Computed values

Compound  Space group  Functional  Wire grid's extinction ratio at 365 nm [dB]  Wire grid's transmittance at 365 nm [%]
zinc-blende MgSe  F-43m  Meep, on r2SCAN with the gap of HSE06  0.1  96